RbYbO2 (R-3m)
functional: r²SCAN
field gradient Vzz (Rb): -13.7 ×10²¹ V/m²
field gradient's asymmetry (Rb): 0.00
quadrupole coupling size (Rb): 44.4 MHz
highest NQR line (Rb): 22.2 MHz
field gradient Vzz (O): 0.61 ×10²¹ V/m²
field gradient's asymmetry (O): 0.00

Pb0.5Ba0.5TiO3/KNbO3 interface, strained to Pb0.5Ba0.5TiO3 (001)
functional: a dielectric-dependent hybrid + SOC
remark: this method failed a lab check: barrier for electrons
electron barrier from the first layer into the second: -0.384 eV

Fe6GaIn (P4/mmm)
functional: PBEsol+DMFT
largest lasting moment of a d shell in the paramagnet: 2.076 μB
largest instantaneous moment of a d shell: 2.466 μB

SnAg₆F₁₂ (R-3)
functional: r²SCAN
net magnetic moment: 0.11 μB/atom

MnTe6O13 (R-3)
functional: r²SCAN+U
energy above hull: 0.0 meV/atom
density: 5.77 g/cm³
formation energy with spin-orbit coupling: -1.253 eV/atom

Zn₅Pt₆Zr (Cmmm)
functional: PBEsol
volume: 14.6 Å³/atom

La2IrBr (R-3m)
functional: r²SCAN+rVV10
colour CIELAB (L*): 56
colour CIELAB (a*): 11
colour CIELAB (b*): -13
colour CIELAB (C*): 17

AlNi₄Ge₃ (Cm)
functional: r²SCAN
width of hyperbolic range: 0.00 eV
mean interband ε2 from 800 to 2500 nm: 27

NaPO₃NH₃ (P6₃), point defect Hᵢ, host decomposition products as atomic reservoirs
functional: r²SCAN with HSE06 band edges
formation energy with Fermi level in mid gap: 1.41 eV

Mo₃NbTa₄ (Pmmm)
functional: r²SCAN
reflectance (450 nm): 51 %
reflectance (550 nm): 50 %
reflectance (633 nm): 54 %
reflectance (650 nm): 56 %

Ga₃InN₄ (Cm), CB electrons
functional: r²SCAN + SOC
highest power factor over relaxation time (300 K): 1.5 ×10¹⁰ W/(m K² s)
highest power factor over relaxation time (600 K): 4.1 ×10¹⁰ W/(m K² s)
highest power factor over relaxation time (900 K): 7.4 ×10¹⁰ W/(m K² s)

Sn₂Pd₇CuAu₂ (Cm)
functional: PBEsol
computed band gap: 0.00 eV